Computed values

At the DFT (r2SCAN) level, Ca₂PtZn in P4/mmm, no. 123 shows an unscreened Drude plasma energy of 5.70 eV, a smallest principal Drude plasma energy ħω_p of 5.43 eV, a lowest volume plasmon energy E_p of 5.43 eV, a plasmonic figure of merit −ε′/ε″ at 633 nm of 1.0, a total solar absorptance of an opaque surface of 32 % and a luminous transmittance of a 10 nm thick film of 43 %.